Computed values

At the LDA level, Rb$_4$Cl$_3$Br [Pmmm] shows a cell volume V of 226.2 Å³, a number of formula units Z of 1 and a volume per atom of 28.28 Å³.
At the r2SCAN+U level, CrWF$_6$ [R$\bar{3}$] shows a volume of the conventional unit cell (hexagonal axes) of 310.1 Å³ and a number of formula units Z of 3.
According to PBE+D3, RbBi$_2$ [Fd$\bar{3}$m] has a unit-cell volume of 869.8 Å³ and a number of atoms in the cell of 24.
At the PET-MAD-S 1.6 (machine-learned potential) level, GaTaC$_2$ [R3m] shows a volume of the conventional unit cell (hexagonal axes, Z = 3) of 161.4 Å³.
According to PBEsol, CsMg$_2$Cd$_2$As$_3$ [P4mm] has a unit cell volume (8 atoms) of 212.6 Å³.
According to r²SCAN, Ca$_3$O$_2$ [P$\bar{3}$m1] has a conventional cell volume of 90.60 Å³ and a number of atoms in the cell of 5.
At the vdW-DF-cx level, Rb$_2$LaYTe$_4$ [P2/m] shows a unit cell volume (Z = 1) of 303.5 Å³.
According to LDA, PbGe$_3$ [P3m1] has a cell volume (8 atoms) of 203.5 Å³.